Computed values

Within HSE06, the B_Si–V_Si pair in 4H-carborundum in P6_3mc, No. 186 (remark: B_Si–v_Si can rearrange into a lower defect; v_Si can rearrange into a lower defect) is found to have a binding energy E_b for (B_Si–V_Si)^-1 formed from B_Si^-1 + V_Si^0 (positive means attraction) of 0.21 eV, a binding energy E_b for (B_Si–V_Si)^-2 formed from B_Si^-1 + V_Si^-1 (positive means attraction) of -0.27 eV and a binding energy E_b for (B_Si–V_Si)^-3 formed from B_Si^-1 + V_Si^-2 (positive means attraction) of -0.52 eV.
Within HSE06, the V_Sc–H_i pair in C-type scandium sesquioxide is found to have a binding energy E_b for E_F = E_v + E_g/2 (positive means attraction) of 1.99 eV, a binding energy E_b for n-type limit, E_F = E_c (positive means attraction) of -0.74 eV and a binding energy E_b for neutral pair from neutral constituents (positive means attraction) of 5.06 eV.
The Al_Hf–Si_Hf pair in o-hafnium(IV) oxide in Pca2_1, No. 29 was studied in HSE06, where its binding energy E_b for E_F = E_v + E_g/2 (positive means attraction) equals 0.72 eV, its binding energy E_b for n-type limit, E_F = E_c (positive means attraction) equals 0.38 eV and its binding energy E_b for neutral pair from neutral constituents (positive means attraction) equals 0.69 eV.
Within HSE06, Sr on Hf's site next to Y on Zr's site in HfZrO4 in Pc (an ordered alloy) (remark: the host may rearrange around Sr_Hf–Y_Zr(+1); the host may rearrange around Sr_Hf(+2); the host may rearrange around Y_Zr(+1)) is found to have a binding energy E_b for Fermi level at the host's own trapped hole's level (positive means attraction) of -0.01 eV.